tetragonal Na3PS4 (space group P-421c) | DFT (r2SCAN) | largest longitudinal e 0.38 C/m² | size of hydrostatic d 0.0 pC/N | largest thickness coupling k2 5.0 %
rhombohedral SbI3 | r2SCAN+rVV10 | electron mass (in the ab plane) 0.90 m_e | electron mass (along c) 1.3 m_e
BaLaAgS3 (space group Cmcm, no. 63), (130) surface, Ag termination above BaS | r2SCAN+rVV10 | outer atoms move out from slab middle (Ag) -0.33 Å
β-TeO3, +2.4% biaxial (0001) strain at constant perpendicular cell length | PET-OMat-S (machine-learned potential) | energy relative to the unstrained cell 7.479 meV/atom | mean in-plane stress, positive in tension 4.017 GPa